Calculated properties

| Formula | Space group | Case | Functional | Remark | Result |
|---|---|---|---|---|---|
| tetragonal AlHg2AgS4 | I-42m, No. 121 | - | DFT-r2SCAN | - | entropy of lattice vibrations at 50 K 72.0 J/(mol K); entropy of lattice vibrations at 100 K 136.8 J/(mol K); entropy of lattice vibrations at 200 K 235.2 J/(mol K); entropy of lattice vibrations at 298 K 304.8 J/(mol K); entropy of lattice vibrations at 600 K 437.6 J/(mol K); entropy of lattice vibrations at 1000 K 537.6 J/(mol K) |
| trigonal Ti2NH | P3m1, No. 156 | - | DFT-r2SCAN | - | ΔE_hull 0.0 meV atom⁻¹; energy of cohesion 5.43 eV/atom; electronic density of states at the Fermi level N(EF) 0.25 per eV per atom; unrenormalized Sommerfeld coefficient γ0 2.40 mJ/(mol K²); ρ 4.78 g/cc |
| NbV2Si | Cmcm | - | DFT-r2SCAN | - | ΔE_hull 97 meV atom⁻¹; energy of cohesion 5.55 eV/atom; electronic density of states at the Fermi level N(EF) 0.57 per eV per atom; unrenormalized Sommerfeld coefficient γ0 5.36 mJ/(mol K²); ρ 6.34 g/cc |
| monoclinic Zn3Ni2La4 | P2/m, No. 10 | - | DFT-r2SCAN | - | ΔE_hull 2 meV atom⁻¹; energy of cohesion 3.60 eV/atom; electronic density of states at the Fermi level N(EF) 0.72 per eV per atom; unrenormalized Sommerfeld coefficient γ0 15.21 mJ/(mol K²); ρ 6.85 g/cc |
| tetragonal PtNiTi2Ge2 | P-4m2, No. 115 | - | PET-OMAD-S (machine-learned potential) | - | coefficient of linear expansion at 300 K averaged over the three principal axes 7.260 10⁻⁶/K; Grüneisen parameter at 300 K 1.393; Cp(300 K) 138.78 J/(mol K); third-law entropy at 298.15 K 171.84 J/(mol K) |
| rhombohedral Co2Y5B6 | R-3m, No. 166 | - | DFT-r2SCAN | - | ΔE_hull 0.0 meV atom⁻¹; energy of cohesion 5.69 eV/atom; electronic density of states at the Fermi level N(EF) 0.35 per eV per atom; unrenormalized Sommerfeld coefficient γ0 10.8 mJ/(mol K²); ρ 5.31 g/cc |
| RuV | - | (110) slab, around 13 Å in thickness | PBEsol+DMFT | - | electronic specific heat coefficient 8.944 mJ/(mol K²) |
| orthorhombic RhZr | Pnma, No. 62 | - | DFT-r2SCAN | - | ΔE_hull 0.0 meV atom⁻¹; energy of cohesion 6.44 eV/atom; electronic density of states at the Fermi level N(EF) 0.41 per eV per atom; unrenormalized Sommerfeld coefficient γ0 1.94 mJ/(mol K²); ρ 8.91 g/cc |
| Zr4NiP | P4/mcc | (101) surface, 4.1 Å film | PBEsol+DMFT | - | electronic specific heat coefficient 16.446 mJ/(mol K²) |
| orthorhombic Rb2FrAs | Cmcm, No. 63 | - | r2SCAN+rVV10 | - | ΔE_hull 34 meV atom⁻¹; electronic density of states at the Fermi level N(EF) 0.12 per eV per atom; unrenormalized Sommerfeld coefficient γ0 1.16 mJ/(mol K²); ρ 4.08 g/cc; E_form (SOC) -0.383 eV/atom |
| orthorhombic HfS2O8 | Pnma, No. 62 | - | DFT-r2SCAN | - | entropy of lattice vibrations at 50 K 14 J/(mol K); entropy of lattice vibrations at 100 K 50 J/(mol K); entropy of lattice vibrations at 200 K 120 J/(mol K); entropy of lattice vibrations at 298 K 182 J/(mol K); entropy of lattice vibrations at 600 K 323 J/(mol K); entropy of lattice vibrations at 1000 K 449 J/(mol K) |
| CuGa2:Fe,Sb (1 Fe_Cu per 7 Cu sites, 7 Sb_Ga per 14 Ga sites) | - | - | DFT-r2SCAN | it fails the test of stability | reaction volume change ΔV/V0 (elements → compound) -6.48 %; heat of formation 0.0550 eV/atom; E(compound) − E(competing phases) 0.22 eV/atom |